DFT results

formula & symmetry & method & spin Hall conductivity σSH from the r2SCAN meta-GGA [ħ/e S/cm] & r²SCAN intrinsic SHC for a spin current polarized along its flow direction [ħ/e S/cm] \\
\hline
Bi₃PbIn₄ & P4mm & r2SCAN, intrinsic part, bands filled at 300 K & 923 & 56 \\